formula  symmetry  method  result
Sc3CuGa5  P-62m  r2SCAN meta-GGA  mean Bader basin volume V_Bader of Sc 11.8 Å3; mean Bader basin volume V_Bader of Cu 16.6 Å3; mean Bader basin volume V_Bader of Ga 20.2 Å3
La4Bi2AsP  P2/m  r²SCAN+rVV10  mean Bader basin volume V_Bader of La 23.9 Å3; mean Bader basin volume V_Bader of Bi 44.8 Å3; mean Bader basin volume V_Bader of As 36.9 Å3; mean Bader basin volume V_Bader of P 35.3 Å3